Computed values

| compound | symmetry | method | result |
|---|---|---|---|
| Sc4SSeTe4 | Pm | BEEF-vdW | cell volume V 296.9 Å³; number of formula units Z 1 |
| Ge | Ia-3 | PBE | unit cell volume 355.1 Å³; number of atoms in the cell 16 |